DFT results

* BaNi2Si2N in I4/mmm: PBEsol lowest zone-center optical phonon frequency (negative if imaginary) 135.1 1/cm
* Au2AgZn in P4/mmm, at 12 GPa: AM05 lowest zone-center optical phonon frequency (negative if imaginary) 76.66 1/cm